Calculated properties

Compound & Space group & Theory & Real part of the dielectric function at 633 nm & Imaginary part of the relative permittivity at 633 nm \\
\hline
cubic ZrNi4Ag & F-43m & DFT (r2SCAN) & -12 & 22 \\
orthorhombic ScZnGa4 & Immm & DFT (r2SCAN) & -11 & 32 \\